{"formula": "V2PdN", "sg": "P63/mmc", "xc": "r²SCAN", "volume [Å³/atom]": 11.5}
{"formula": "hafnium tantalum antimonide HfTa₂Sb", "sg": "Cmcm", "xc": "r²SCAN", "resistivity times mean free path along worst axis [×10⁻¹⁶ Ω m²]": 75.5}
{"formula": "BaMg5Sn2", "sg": "Immm", "xc": "r²SCAN", "mean Bader charge (Ba) [e]": 1.19, "mean Bader charge (Sn) [e]": -3.05}
{"formula": "Ba₃P₂Se₈", "sg": "P3̄m1", "xc": "r²SCAN+rVV10", "electron mass (in the ab plane) [m_e]": 0.30, "electron mass (along c) [m_e]": 0.60}
{"formula": "intermetallic Pt₂CuAu", "sg": "C2/m", "xc": "r²SCAN", "interband ε2 (0.5 eV)": 66, "interband ε2 (0.75 eV)": 51, "interband ε2 (1 eV)": 37, "interband ε2 (1.25 eV)": 27, "interband ε2 (1.5 eV)": 23, "interband ε2 (2 eV)": 18}
{"formula": "D022 NbAl3", "sg": "I4/mmm", "xc": "r²SCAN", "volume [Å³/atom]": 15.8}
{"formula": "NaCu2AcF8", "sg": "I422", "xc": "HSE", "theoretical band gap [eV]": 5.50}
{"formula": "(100) BeSiTe₄Tl₂ surface", "sg": "I4̄2m", "case": "8.3 Å film", "xc": "GGA-PBEsol", "surface ionization energy [eV]": 5.32}
{"formula": "bismuth palladium fluoride BiPd₂F₈", "sg": "C2/m", "xc": "r²SCAN+rVV10", "states at the Fermi level per eV per atom of its element (Bi 6s)": 0.003, "states at the Fermi level per eV per atom of its element (Bi 6p)": 0.008, "states at the Fermi level per eV per atom of its element (Pd 4d)": 0.41, "states at the Fermi level per eV per atom of its element (F 2p)": 0.033}
{"formula": "Rb2Zn3O4", "sg": "C2/c", "xc": "an optimally tuned hybrid with spin-orbit coupling", "theoretical band gap [eV]": 3.99}
{"formula": "CuVTe2", "sg": "P21/m", "xc": "HSE", "theoretical band gap [eV]": 0.00}
{"formula": "lithium holmium bismuth sulfide Li₂HoBiS₄", "sg": "P2/m", "xc": "r²SCAN", "mean electron mass [m_e]": 0.44}
{"formula": "lutetium copper oxide LuCuO₃", "sg": "C2/m", "xc": "r²SCAN+U", "remark": "the magnetic order is undecided", "net moment [μB/atom]": 0.09}
{"formula": "As₃La₈PSe₄", "sg": "R3̄m", "xc": "r²SCAN+rVV10", "field gradient Vzz (As) [×10²¹ V/m²]": 1.09, "field gradient's asymmetry (As)": 0.06, "quadrupole coupling size (As) [MHz]": 8.19, "highest NQR line (As) [MHz]": 4.10, "field gradient Vzz (P) [×10²¹ V/m²]": 0.46, "field gradient's asymmetry (P)": 0.00}
{"formula": "intermetallic Rh₃Al", "sg": "Pm3̄m", "xc": "MS0", "theoretical band gap [eV]": 0.00}
{"formula": "intermetallic Ba₂RhPtGa", "sg": "P4/nmm", "xc": "r²SCAN", "shear modulus [GPa]": 18.1, "Young's modulus [GPa]": 47.4, "Poisson ratio": 0.31, "density [g/cm³]": 7.24, "hydrostatic bulk modulus [GPa]": 39.7, "universal anisotropy index": 1.3}
{"formula": "scandium iron germanide Sc₄FeGe₈", "sg": "Pmm2", "xc": "r²SCAN", "nearest neighbours (Fe–Ge) [Å]": 2.30, "nearest neighbours (Ge–Ge) [Å]": 2.53, "nearest neighbours (Sc–Ge) [Å]": 2.82}
{"formula": "silver manganese titanium selenide AgMnTiSe₄", "sg": "C2/m", "case": "on the lattice of AgMnTiS4", "xc": "PBEsol+DMFT", "largest lasting moment of a d shell in the paramagnet [μB]": 2.697, "largest instantaneous moment of a d shell [μB]": 3.018}
{"formula": "2H-MoS2", "sg": "P63/mmc", "case": "Cl on S's site next to a vacancy of S", "xc": "HSE", "net spin moment (charge 0) [μB]": 1, "net spin moment (charge -1) [μB]": 2}
{"formula": "CaGe₂NbO₇", "sg": "C2", "xc": "r²SCAN", "shear modulus [GPa]": 43.0, "Young's modulus [GPa]": 116, "Poisson ratio": 0.35, "density [g/cm³]": 4.50, "hydrostatic bulk modulus [GPa]": 130, "universal anisotropy index": 2.5}
{"formula": "intermetallic Pd₈AuGa₂", "sg": "Immm", "xc": "r²SCAN", "mean interband ε2 from 800 to 2500 nm": 49}
{"formula": "GeRbSbTe₃", "sg": "P2₁/m", "xc": "r²SCAN+rVV10 shifted to the HSE06 gap", "refractive index at 589 nm (along b)": 3.96, "refractive index at 589 nm (at 26° from c)": 3.64, "refractive index at 589 nm (at 47° from a)": 4.17}
{"formula": "Mg8Zn2In", "sg": "Immm", "xc": "r²SCAN", "theoretical band gap [eV]": 0.00}
{"formula": "Ag₂BaF₂Se₂Sr", "sg": "P4mm", "case": "conduction electrons", "xc": "HSE06 + spin-orbit coupling", "highest power factor over relaxation time (300 K) [×10¹⁰ W/(m K² s)]": 2.3, "highest power factor over relaxation time (600 K) [×10¹⁰ W/(m K² s)]": 6.0, "highest power factor over relaxation time (900 K) [×10¹⁰ W/(m K² s)]": 10}